DFT results

According to r2SCAN + spin-orbit coupling, holes in Mg2TeSe [No. 156] has a thermoelectric power at 900 K and a carrier density of 1e+18 cm⁻³ of 628 uV/K, a thermoelectric power at 900 K and a carrier density of 1e+19 cm⁻³ of 430 uV/K, a thermoelectric power at 900 K and a carrier density of 1e+20 cm⁻³ of 237 uV/K and a thermoelectric power at 900 K and a carrier density of 1e+21 cm⁻³ of 91 uV/K.
At the r2SCAN + spin-orbit coupling level, holes in PZO (PbZrO3) [No. 62] shows a thermoelectric power at 900 K and a carrier density of 1e+18 cm⁻³ of 740 uV/K, a thermoelectric power at 900 K and a carrier density of 1e+19 cm⁻³ of 542 uV/K, a thermoelectric power at 900 K and a carrier density of 1e+20 cm⁻³ of 345 uV/K and a thermoelectric power at 900 K and a carrier density of 1e+21 cm⁻³ of 158 uV/K.
According to HSE06 + spin-orbit coupling, electrons in Cs2SiS3 [C2/m] has a thermoelectric power at 900 K and a carrier density of 1e+18 cm⁻³ of -678 uV/K, a thermoelectric power at 900 K and a carrier density of 1e+19 cm⁻³ of -480 uV/K, a thermoelectric power at 900 K and a carrier density of 1e+20 cm⁻³ of -283 uV/K and a thermoelectric power at 900 K and a carrier density of 1e+21 cm⁻³ of -97 uV/K.
At the HSE06 + spin-orbit coupling level, electrons in zinc metatitanate (ZnTiO3) [No. 167] shows a thermoelectric power at 900 K and a carrier density of 1e+18 cm⁻³ of -824 uV/K, a thermoelectric power at 900 K and a carrier density of 1e+19 cm⁻³ of -625 uV/K, a thermoelectric power at 900 K and a carrier density of 1e+20 cm⁻³ of -427 uV/K and a thermoelectric power at 900 K and a carrier density of 1e+21 cm⁻³ of -230 uV/K.
According to HSE06 + spin-orbit coupling, electrons in thortveitite-type zinc pyrophosphate has a thermoelectric power at 900 K and a carrier density of 1e+18 cm⁻³ of -529 uV/K, a thermoelectric power at 900 K and a carrier density of 1e+19 cm⁻³ of -332 uV/K and a thermoelectric power at 900 K and a carrier density of 1e+20 cm⁻³ of -151 uV/K.
According to HSE06 + spin-orbit coupling, electrons in La3CuSiSe7 [No. 173] has a thermoelectric power at 900 K and a carrier density of 1e+18 cm⁻³ of -620 uV/K, a thermoelectric power at 900 K and a carrier density of 1e+19 cm⁻³ of -422 uV/K, a thermoelectric power at 900 K and a carrier density of 1e+20 cm⁻³ of -226 uV/K and a thermoelectric power at 900 K and a carrier density of 1e+21 cm⁻³ of -43 uV/K.
At the HSE06 + spin-orbit coupling level, electrons in γ-gallium selenide shows a thermoelectric power at 900 K and a carrier density of 1e+18 cm⁻³ of -685 uV/K, a thermoelectric power at 900 K and a carrier density of 1e+19 cm⁻³ of -487 uV/K, a thermoelectric power at 900 K and a carrier density of 1e+20 cm⁻³ of -293 uV/K and a thermoelectric power at 900 K and a carrier density of 1e+21 cm⁻³ of -118 uV/K.
At the HSE06 + spin-orbit coupling level, holes in titanium oxysulfate (TiO(SO4)) [No. 62] shows a thermoelectric power at 900 K and a carrier density of 1e+18 cm⁻³ of 756 uV/K, a thermoelectric power at 900 K and a carrier density of 1e+19 cm⁻³ of 558 uV/K, a thermoelectric power at 900 K and a carrier density of 1e+20 cm⁻³ of 358 uV/K and a thermoelectric power at 900 K and a carrier density of 1e+21 cm⁻³ of 154 uV/K.
According to r2SCAN + spin-orbit coupling, holes in cubic ruthenium ditelluride (remark: The undoped crystal's own electrons and holes change the coefficient by 10 μV/K or more up to 10¹⁸ per cm³ at 300 K, up to 10²⁰ at 600 K and up to 10²¹ at 900 K, and the second set's often at heavier doping and lower temperature too. Those values, of which some even have their sign reversed, hang on the gap, and on giving electrons and holes the same relaxation time. r2SCAN usually makes a gap too narrow. HSE06 gives these bands a gap of 0.72 eV) has a thermoelectric power at 900 K and a carrier density of 1e+18 cm⁻³ of -118 uV/K, a thermoelectric power at 900 K and a carrier density of 1e+19 cm⁻³ of -112 uV/K, a thermoelectric power at 900 K and a carrier density of 1e+20 cm⁻³ of 14 uV/K and a thermoelectric power at 900 K and a carrier density of 1e+21 cm⁻³ of 266 uV/K.
At the r2SCAN + spin-orbit coupling level, holes in SrIn2N2 [P63/mmc] (remark: The undoped crystal's own electrons and holes change the coefficient by 10 μV/K or more up to 10¹⁹ per cm³ at 900 K, and the second set's often at heavier doping and lower temperature too. Those values hang on the gap, and on giving electrons and holes the same relaxation time. r2SCAN usually makes a gap too narrow. HSE06 gives these bands a gap of 1.12 eV) shows a thermoelectric power at 900 K and a carrier density of 1e+19 cm⁻³ of 400 uV/K and a thermoelectric power at 900 K and a carrier density of 1e+20 cm⁻³ of 223 uV/K.
At the r2SCAN + spin-orbit coupling level, holes in Nb2FePdSn2 [I-42d] (remark: The undoped crystal's own electrons and holes change the coefficient by 10 μV/K or more up to 10¹⁹ per cm³ at 600 K and up to 10²⁰ at 900 K, and the second set's often at heavier doping and lower temperature too. Those values, of which some even have their sign reversed, hang on the gap, and on giving electrons and holes the same relaxation time. HSE06 gives these bands a gap of 0.81 eV) shows a thermoelectric power at 900 K and a carrier density of 1e+18 cm⁻³ of -66 uV/K, a thermoelectric power at 900 K and a carrier density of 1e+19 cm⁻³ of 131 uV/K, a thermoelectric power at 900 K and a carrier density of 1e+20 cm⁻³ of 388 uV/K and a thermoelectric power at 900 K and a carrier density of 1e+21 cm⁻³ of 214 uV/K.
At the r2SCAN + spin-orbit coupling level, holes in MgCd4O5 [No. 82] (remark: The undoped crystal's own electrons and holes change the coefficient by 10 μV/K or more up to 10¹⁸ per cm³ at 600 K and up to 10¹⁹ at 900 K, and the second set's often at heavier doping and lower temperature too. Those values, of which some even have their sign reversed, hang on the gap, and on giving electrons and holes the same relaxation time. r2SCAN usually makes a gap too narrow. HSE06 gives these bands a gap of 1.62 eV) shows a thermoelectric power at 900 K and a carrier density of 1e+18 cm⁻³ of -272 uV/K, a thermoelectric power at 900 K and a carrier density of 1e+19 cm⁻³ of 314 uV/K, a thermoelectric power at 900 K and a carrier density of 1e+20 cm⁻³ of 436 uV/K and a thermoelectric power at 900 K and a carrier density of 1e+21 cm⁻³ of 244 uV/K.
According to r2SCAN + spin-orbit coupling, holes in calcium tellurate (CaTeO4) [No. 60] (remark: The holes are so heavy that they may hop rather than move in bands, which the calculation assumes) has a thermoelectric power at 900 K and a carrier density of 1e+18 cm⁻³ of 854 uV/K, a thermoelectric power at 900 K and a carrier density of 1e+19 cm⁻³ of 656 uV/K, a thermoelectric power at 900 K and a carrier density of 1e+20 cm⁻³ of 458 uV/K and a thermoelectric power at 900 K and a carrier density of 1e+21 cm⁻³ of 262 uV/K.
According to HSE06 + spin-orbit coupling, electrons in MgIn2O4 [Imma] has a thermoelectric power at 900 K and a carrier density of 1e+18 cm⁻³ of -464 uV/K, a thermoelectric power at 900 K and a carrier density of 1e+19 cm⁻³ of -270 uV/K and a thermoelectric power at 900 K and a carrier density of 1e+20 cm⁻³ of -106 uV/K.
According to r2SCAN + spin-orbit coupling, electrons in La3YO6 [R-3] has a thermoelectric power at 900 K and a carrier density of 1e+18 cm⁻³ of -575 uV/K, a thermoelectric power at 900 K and a carrier density of 1e+19 cm⁻³ of -378 uV/K, a thermoelectric power at 900 K and a carrier density of 1e+20 cm⁻³ of -190 uV/K and a thermoelectric power at 900 K and a carrier density of 1e+21 cm⁻³ of -52 uV/K.
At the r2SCAN + spin-orbit coupling level, electrons in LaAgTiO4 [No. 129] shows a thermoelectric power at 900 K and a carrier density of 1e+18 cm⁻³ of -595 uV/K, a thermoelectric power at 900 K and a carrier density of 1e+19 cm⁻³ of -397 uV/K and a thermoelectric power at 900 K and a carrier density of 1e+20 cm⁻³ of -204 uV/K.